First-principles data

DFT-r2SCAN gives orthorhombic calcium zinc germanide Ca$_{2}$Zn$_{5}$Ge [Cmcm, orthorhombic] a real part of the relative permittivity at 633 nm of -3.1 and an absorptive part ε$_{2}$ of the complex permittivity for 633 nm light of 17.